[DFT-r2SCAN] Y3Zn4Ga4 in Immm: density of states at the Fermi level = 0.21 per eV per atom
[DFT-r2SCAN] V3AuN in Cmmm: density of states at the Fermi level = 0.72 per eV per atom
[DFT-r2SCAN] RhZnIn2 in P6_3/mmc: density of states at the Fermi level = 0.21 per eV per atom
[DFT-r2SCAN] La4CuGe3 in Pmm2: density of states at the Fermi level = 0.53 per eV per atom
[DFT-r2SCAN] Y2SnGe2 in P4/mbm: density of states at the Fermi level = 0.38 per eV per atom
[r2SCAN+rVV10] RaLaBr4 in C2/c: density of states at the Fermi level = 0.090 per eV per atom
[DFT-r2SCAN] Ni4Pt15Cu in P4/mmm: density of states at the Fermi level = 1.20 per eV per atom
[DFT-r2SCAN] CaNi2Pd in R-3m: density of states at the Fermi level = 0.62 per eV per atom
[DFT-r2SCAN] ordered CaRuSn0.5Si0.5 in P4mm: density of states at the Fermi level = 0.34 per eV per atom
[DFT-r2SCAN] Pd14CuBi in Amm2: density of states at the Fermi level = 1.15 per eV per atom
[DFT-r2SCAN] DyCoGe in Pnma: density of states at the Fermi level = 0.45 per eV per atom
[DFT-r2SCAN] Ta5Ge in Cmmm: density of states at the Fermi level = 0.58 per eV per atom
[r2SCAN+rVV10] AlSnSe in R-3m: density of states at the Fermi level = 0.21 per eV per atom
[DFT-r2SCAN] Ta4BSe5 in C2/m: density of states at the Fermi level = 0.21 per eV per atom
[DFT-r2SCAN] TiPd3In2 in P4/mmm: density of states at the Fermi level = 0.30 per eV per atom
[DFT-r2SCAN] Ca2RuAuN in P4/mmm: density of states at the Fermi level = 0.36 per eV per atom
[DFT-r2SCAN] AgCuIrF6 in P4_2nm: density of states at the Fermi level = 0.40 per eV per atom
[DFT-r2SCAN] GaNbS2 in P-6m2: density of states at the Fermi level = 0.11 per eV per atom
[DFT-r2SCAN] La3Ru2Au in P4/mmm: density of states at the Fermi level = 0.36 per eV per atom
[DFT-r2SCAN] La2Au2Zn3 in C2/m: density of states at the Fermi level = 0.51 per eV per atom
[DFT-r2SCAN] In6GaSn5 in Immm: density of states at the Fermi level = 0.40 per eV per atom
[DFT-r2SCAN] ZrTaNb in Imma: density of states at the Fermi level = 1.76 per eV per atom
[DFT-r2SCAN] Ti5Nb5Sb6 in Amm2: density of states at the Fermi level = 0.57 per eV per atom
[DFT-r2SCAN] LaGe5 in Immm: density of states at the Fermi level = 0.43 per eV per atom
[DFT-r2SCAN] ScPt2Ga in Cmcm: density of states at the Fermi level = 0.47 per eV per atom
[DFT-r2SCAN] ScWMo2 in Imm2: density of states at the Fermi level = 0.79 per eV per atom
[DFT-r2SCAN] Y2AuGe2 in C2/m: density of states at the Fermi level = 0.48 per eV per atom
[DFT-r2SCAN] MgZr4Au5 in P4/mmm: density of states at the Fermi level = 0.72 per eV per atom
[DFT-r2SCAN] Lu5Ir2 in C2/c: density of states at the Fermi level = 0.74 per eV per atom
[DFT-r2SCAN] TaPt5Cu2 in I4/mmm: density of states at the Fermi level = 0.35 per eV per atom
[DFT-r2SCAN] YRhB4 in Pbam: density of states at the Fermi level = 0.22 per eV per atom
[DFT-r2SCAN] La5IrIn in P4/mmm: density of states at the Fermi level = 1.10 per eV per atom